DFT results

According to hybrid DFT (HSE06), monoclinic Lu2Cu3FeO6 (#12) (temperature: 300, grain: 50) (remark: without scattering by spins) has a lattice thermal conductivity in its best direction at 300 K by the Boltzmann equation in HSE06 of 18.83 W/(m K), a mean lattice thermal conductivity with one isotope of each element at 300 K by the Boltzmann equation in HSE06 of 13.02 W/(m K), a lattice thermal conductivity along a at 300 K by the Boltzmann equation in HSE06 of 9.82 W/(m K), a lattice thermal conductivity along b at 300 K by the Boltzmann equation in HSE06 of 10.21 W/(m K) and a lattice thermal conductivity along c at 300 K by the Boltzmann equation in HSE06 of 17.77 W/(m K).
At the DFT (r2SCAN) level, tetragonal CaRhIrAs2 (#119) shows a resistivity times mean free path along worst axis of 17.9 ×10⁻¹⁶ Ω m².
According to r2SCAN+rVV10, a-SiON (33.9 at.% Si, 62.8 at.% O and 3.3 at.% N) (remark: a learned potential made the glass; the cells have voids) has a Cahill-Pohl minimum thermal conductivity at 300 K of 1.1 W/(m K), a Cahill-Pohl minimum thermal conductivity at high temperature of 1.3 W/(m K), a longitudinal speed of sound of 6.24 km/s and a transverse speed of sound of 3.77 km/s.
At the DFT (r2SCAN) level, tetragonal Pd12InSn3 (#123) shows a field gradient Vzz (In) of 0.79 ×10²¹ V/m², a field gradient's asymmetry (In) of 0.00, a quadrupole coupling size (In) of 14.8 MHz and a highest NQR line (In) of 2.47 MHz.
At the r2SCAN+rVV10 level, hexagonal K5AuP2 (#194) shows an energy above hull of 0.0 meV/atom, a cohesive energy of 2.43 eV/atom, a density of 2.98 g/cm³ and a formation energy with spin-orbit coupling of -0.491 eV/atom.
At the DFT (r2SCAN) level, trigonal Ba3CaAm2O9 (#164) shows a nearest neighbours (Am–O) of 2.07 Å, a nearest neighbours (Ca–O) of 2.27 Å and a nearest neighbours (Ba–O) of 2.98 Å.
According to r2SCAN+rVV10, Ag (001) bonded to Ta2O5 (100) (B-type pentoxide type) (remark: this method failed a lab check: a work of adhesion's change between two substrates) has a work of separation of 0.71 J/m², a work of adhesion (at most twice the metal's surface energy) of 0.71 J/m² and a contact angle of 117 degrees.
At the r2SCAN+U level, K3SrCe2O6 (C2/m) shows a theoretical band gap of 0.00 eV.
At the r2SCAN with HSE06 band edges level, a H(i) center in cubic BaZn3Sn4O12 (#204) shows a transition level above valence band (+1/0) of 2.95 eV and a transition level below conduction band (+1/0) of 0.01 eV.
At the r2SCAN+rVV10 level, monoclinic Cs3CePu2S6 (#12) shows a nearest neighbours (Pu–S) of 2.83 Å, a nearest neighbours (Ce–S) of 2.87 Å and a nearest neighbours (Cs–S) of 3.48 Å.
According to hybrid DFT (HSE06), cubic TbCu4In (#216) has a undoped Seebeck coefficient with scattering by density of states (300 K) of -96 μV/K, a undoped Seebeck coefficient with scattering by density of states (600 K) of -74 μV/K and a undoped Seebeck coefficient with scattering by density of states (900 K) of -61 μV/K.
According to SCAN+rVV10, trigonal Hf3Sn2Se7Te3 (#156) has a density of states within about 0.4 eV of the Fermi level of 0.177 states/eV per atom.
At the r2SCAN+rVV10 with HSE06 band edges level, P63/mmc MoS2(0001) on Fm-3m BaF2(111) shows a valence offset (film less substrate) of 3.22 eV and a conduction offset (film less substrate) of -4.17 eV.
At the r2SCAN with the coupling to phonons level, orthorhombic SrLa5In6 (#71) shows a Sommerfeld coefficient γ in r2SCAN, with any correction for spin-orbit coupling of 22.67 mJ/(mol K²).
At the hybrid DFT (HSE06) level, monoclinic Bi2NiInO6 (#7) shows a theoretical band gap of 1.04 eV.
According to WC, orthorhombic Fe13Ga3 (#38) (at a pressure of 10 GPa) has a density of states within about 0.4 eV of the Fermi level of 0.901 states/eV per atom, a spin polarisation near the Fermi level of -14.01 % and a largest spin moment on one atom of 2.351 μB.